Calculated properties

HSE06 predicts that PbHfS<sub>3</sub> (Pnma, #62) has a computed minimum vertical gap between the valence and conduction bands of 1.96 eV.
HSE06 predicts that Hf<sub>2</sub>ON<sub>2</sub> (Ibca, #73) has a computed minimum vertical gap between the valence and conduction bands of 3.27 eV.
HSE06 gives SrTa<sub>4</sub>O<sub>11</sub> (P6<sub>3</sub>22, #182) a computed minimum vertical gap between the valence and conduction bands of 5.24 eV and a computed band gap with SOC of 4.92 eV.
r2SCAN predicts that CsPt<sub>2</sub>In (I-42d, #122) has a computed minimum vertical gap between the valence and conduction bands of 0.45 eV.